Computed values

Task: estimate the the relaxation of a second structure type (r2SCAN+rVV10) result for chalcopyrite-type zinc tin diphosphide.
Answer: ΔEg (DFT) for the transition to the α-NaFeO2-type phase -1.28 eV and volume difference of the α-NaFeO2-type polymorph relative to the original structure -17.9 %